Calculated properties

Sn$_3$MoO$_6$ in No. 4
functional: r2SCAN+rVV10
average volume per atom: 15.8 Å^3/atom

Ag$_2$ZnSiSe$_4$ in No. 7
functional: DFT (PBEsol)
average volume per atom: 23.5 Å^3/atom